DFT results

According to PBEsol+DMFT, trigonal PtHfMoS6 in P3m1 has a largest local d moment surviving at long times in the paramagnet of 0.306 μB, a maximum instantaneous local moment of a d shell of 1.876 μB and a QP mass enhancement of 1.296.
At the PET-OMat-S (machine-learned potential) level, tetragonal CrFe3 in P4/mmm shows a formation energy per atom of 0.05 eV per atom.
At the r2SCAN+rVV10 level, Ag4PbCl6 in Cm shows an Ag 4d orbital occupancy per atom of 9.9, an Ag 4d-band center vs. VBM (occupied states) of -2.07 eV, a Pb 6s orbital occupancy per atom of 2.0, a Pb 6s-band center vs. VBM (occupied states) of -6.87 eV, a Pb 6p orbital occupancy per atom of 1.2 and a Cl 3p orbital occupancy per atom of 5.5.
At the DFT (r2SCAN) level, tetragonal RuRh2Ga4 in I4/mmm shows a mean Bader charge on ruthenium atoms of -0.68 e, a mean Bader charge on rhodium atoms of -0.76 e and a mean Bader charge on gallium atoms of 0.55 e.
According to hybrid DFT (HSE06), cubic ReRuRhGe in F-43m (remark: without LO-TO splitting) has an ω_max(Γ) of 156 cm^-1.
At the PET-OMat-S (machine-learned potential) level, tetragonal BeCd2HgS4 in I-42m shows a volume of 22.7 Å³ per atom.
According to r2SCAN+SOC, Fe5Co2 in R-3m has an orbital magnetic moment of cobalt with spins along c of 0.062 μB and a m_L(Co) with spins along the a direction of 0.062 μB.
At the r2SCAN with HSE06 band edges level, Ga on Cu's site in CuGa2AsSe2 in I-4m2 (in the growth that favours it most) shows a formation energy for E_F in the middle of the band gap of 0.78 eV.
At the r2SCAN+U level, CrVO4 in Imma shows a magnitude of e²qQ/h at the V site of 11.2 MHz and a highest V NQR frequency of 2.37 MHz.
At the r2SCAN+U shifted to the HSE06 gap level, triclinic Cr(SO4)F in P-1 shows an optical absorption edge at 1 μm⁻¹ (direct transitions only) of 4.87 eV, a computed optical absorption onset relative to E_g of 0.09 eV, an optical absorption edge at 10 μm⁻¹ (direct transitions only) of 5.38 eV, an α_direct at λ = 589 nm of 0.00 per μm and an ideal PCE at 0.5 μm absorber thickness (direct transitions only) of 0.0 %.
At the DFT (r2SCAN) level, orthorhombic Sr2Mg5Zn3 in Cmc2_1 shows a mean Bader charge on strontium atoms of 1.24 e, a mean Bader charge on magnesium atoms of 1.00 e and a mean Bader charge on zinc atoms of -2.49 e.
At the r2SCAN+U level, triclinic BaFeBP2O9 in P-1 shows a net magnetization of 0.00 μB/atom.
According to DD-RSH-CAM, an aluminum atom occupying a titanium lattice site (AlTi) in tetragonal TiSnO4 in I4_1md (remark: further charges may be stable) has a trap level E_t − E_v (0/1-) of 1.33 eV and a trap depth E_c − E_t (0/1-) of 3.22 eV.
According to DFT (r2SCAN), trigonal Ti8NH2 in P-3m1 has a volume of 13.5 Å³ per atom.
At the DFT (r2SCAN) level, tetragonal CrFe2Pd2 in I4/mmm (at a pressure of 1.5 GPa) (remark: doubtful; without LO-TO splitting) shows an ω_max(Γ) of 257 cm^-1.
At the DFT (r2SCAN) level, monoclinic MgGeAl2In2O8 in Cm shows a volumetric mass density of 5.285 g/cc, a mean nearest-neighbor separation of 1.905 angstrom, an a-axis lattice constant of 9.799 angstrom, a b-axis length of 6.292 angstrom, a lattice parameter c of 6.072 angstrom and a conventional unit cell angle β of 121.4 °.
At the DFT (r2SCAN) level, monoclinic Si6CSn2Ge3 in C2 (+0.8% (001) biaxial strain) shows a frequency of the lowest Γ-point optical mode (negative values denote imaginary frequencies) of 81.44 cm^-1.
At the DFT (r2SCAN) level, orthorhombic Ta3AlB4 in Pmmm shows a single-crystal elastic constant C44 of 121 GPa, a single-crystal elastic constant C55 of 72.5 GPa and a single-crystal elastic constant C66 of 204 GPa.
At the LDA (VWN) level, RuPtGa2 in P4/mmm (remark: doubtful) shows an avg. Fermi velocity v_F of 5.212 10⁵ m/s.
According to PBE+U, cubic Gd4Ru7Ge6 in Im-3m has a net magnetization of 1.63 μB/atom.
At the DFT (r2SCAN) level, orthorhombic NbCoNiPt in Pmmm shows a single-crystal elastic constant C11 of 307 GPa, a single-crystal elastic constant C12 of 167 GPa, a single-crystal elastic constant C13 of 171 GPa, a single-crystal elastic constant C22 of 320 GPa, a single-crystal elastic constant C23 of 167 GPa and a single-crystal elastic constant C33 of 388 GPa.
At the DFT (PBEsol) level, InCuSb2 in P2/m (on the lattice of InAuSb2) shows a mean nearest-neighbor separation of 2.711 angstrom and a ⟨d_NN⟩ (Cu site, 6-fold coordination) of 2.734 angstrom.
According to r2SCAN+SOC, trigonal KAgTeCl6 in P312 has a valence-band spin splitting Δ_v of 26 meV, a VB spin-splitting coefficient α of 0.17 eV Å and a CB spin splitting of 210 meV.
According to r2SCAN+rVV10 shifted to the HSE06 gap, monoclinic Cs2PuI2Cl4 in C2/m has a refractive index in the long-wavelength limit of 1.89, an ε_inf of 3.59, a refractive index at 589 nm of 2.04, a long-wavelength birefringence of 0.140, a birefringence Δn at 589 nm of 0.239 and an optical absorption edge at 1 μm⁻¹ (direct transitions only) of 2.04 eV.
According to hybrid DFT (HSE06), Cu2MnZrS4 in Fmm2 has a volume of 20.9 Å³ per atom.
At the DFT (r2SCAN) level, hexagonal ZrPd2Sb(10-10) in P6_3/mmc (3.8 Å thick film) shows a mean nearest-neighbor separation of 2.719 angstrom, a film thickness (nucleus to nucleus) of 3.314 angstrom and a shortest interatomic distance of 2.699 angstrom.
At the HSE06+SOC level, electrons in Y2AgAuO4 in P-6m2 shows a max. power factor/τ (T = 300 K) of 6.4 ×10¹⁰ W/(m K² s), a max. power factor/τ (T = 600 K) of 17 ×10¹⁰ W/(m K² s) and a max. power factor/τ (T = 900 K) of 27 ×10¹⁰ W/(m K² s).
At the r2SCAN shifted to the HSE06 gap level, monoclinic Tl2TcCl2F4 in C2/m shows a refractive index in the long-wavelength limit of 1.90, an ε_inf of 3.63, a refractive index at 589 nm of 1.95, a long-wavelength birefringence of 0.150, a birefringence Δn at 589 nm of 0.176 and a V-number of 24.
At the DFT (r2SCAN) level, tetragonal Zr9TiIn2 in P4/mmm shows an abs. cross section per particle volume (small sphere in water, 400–700 nm) of 15 μm²/μm³ and an abs. cross section per particle volume (small sphere in water, 700–1350 nm) of 4.1 μm²/μm³.
At the DFT (r2SCAN) level, rhombohedral CsTlO2 in R-3m shows an energy spacing of the two uppermost valence bands of 0.00 eV.
At the r2SCAN+U level, double perovskite Ca2NiWO6 (T = 600 K) shows a phonon thermal conductivity (κ_ph) of 2.8 W/(m K), a lattice thermal conductivity without isotope scattering of 2.8 W/(m K), a lattice thermal conductivity of a polycrystal with 100 nm grains of 2.4 W/(m K), a lattice contribution to the thermal diffusivity of 0.82 mm²/s, an isochoric heat capacity per unit volume of 3.36 MJ/(m³ K) and a heat-capacity-weighted relative anharmonic linewidth (% of phonon frequency) of 4.8.
At the r2SCAN+U level, monoclinic BaV2F8 in C2/m shows a formation energy per atom of -3.44 eV per atom.